First-principles data

compound & symmetry & functional & result \\
\hline
Ba2Nd2Fe4O11 & Cmmm & r2SCAN+U & cell volume (Z = 2) 486.4 Å³ \\
NiAs-type barium oxide & - & r2SCAN+rVV10 & cell volume 80.88 Å³; number of formula units Z 2; volume per atom 20.22 Å³ \\
Zr(TeO$_3$)$_2$ & P2$_1$, monoclinic & DFT-r2SCAN & cell volume (Z = 2) 294.7 Å³ \\
B2 TaRu & - & optB88-vdW & cell volume (2 atoms) 31.97 Å³; volume per atom 15.98 Å³ \\
SrPt$_2$Cu$_3$ & P6/mmm, hexagonal & DFT-r2SCAN & cell volume (6 atoms) 101.5 Å³ \\
Cd$_3$HgZn$_2$TeSe$_5$ & Cm, monoclinic & DFT (LDA) & cell volume (24 atoms) 637.2 Å³ \\
AlSbI6 & P21/m & r2SCAN+rVV10 & cell volume 794.1 Å³; number of formula units Z 2 \\
IrTe & R-3m, rhombohedral & DFT-r2SCAN & cell volume (hexagonal axes, 12 atoms) 276.5 Å³ \\